Simulation summary

r²SCAN+rVV10 predicts that Cu$_{2}$Rb$_{2}$SSe [Amm2] has a mean electron effective mass of 0.39 electron masses.
r²SCAN gives C$_{4}$SiTa$_{2}$Ti [P2/m] a formation energy of -0.36 eV per atom.
r²SCAN predicts that Ge$_{5}$La$_{5}$Pt$_{2}$ [C2/m] has a mean Bader basin volume (La) of 23.1 Å³, a mean Bader basin volume (Pt) of 25.6 Å³ and a mean Bader basin volume (Ge) of 27.7 Å³.
r²SCAN predicts that AlCa$_{6}$Mg$_{3}$ [P2$_{1}$/m] has an electrons per atom (filled shells, Al 3p) of 3.6 and a band centre from the Fermi level (filled shells, Al 3p) of -1.11 eV.
r²SCAN gives U4Ru7Ge6 [Im-3m] a net magnetic moment of 0.39 μB per atom.
r²SCAN gives Rb2K3IO6 [C2/m] an energy above hull of 0.0 meV/atom, a cohesive energy of 3.21 eV/atom, a density of 3.95 g/cm³ and a formation energy with spin-orbit coupling of -1.339 eV/atom.
GGA-PBEsol predicts that ZrSi2-type HfSi$_{2}$ has a lowest optical phonon at the zone centre (negative if imaginary) of 115.4 cm⁻¹.
r²SCAN + SOC predicts that rhombohedral CsGeBr3 [R3m] has a undoped carriers of each sign (600 K) of 9.6e+13 per cm³ and a undoped carriers of each sign (900 K) of 9.8e+15 per cm³.